Ca2ScAgO4 [P4/mmm] by GGA-PBEsol → cell volume (8 atoms) 126.5 Å³
SrHN [I4mm, No. 107] by WC → cell volume 83.94 Å³, number of atoms in the cell 6, volume per atom 13.99 Å³